Computed values

With HSE06+SOC, we obtain for electrons in BaIn2(P2O7)2 (space group C2/c) a maximum power factor per unit relaxation time (PF/τ) at 300 K of 2.9 ×10¹⁰ W/(m K² s), a maximum power factor per unit relaxation time (PF/τ) at 600 K of 8.0 ×10¹⁰ W/(m K² s) and a maximum power factor per unit relaxation time (PF/τ) at 900 K of 14 ×10¹⁰ W/(m K² s).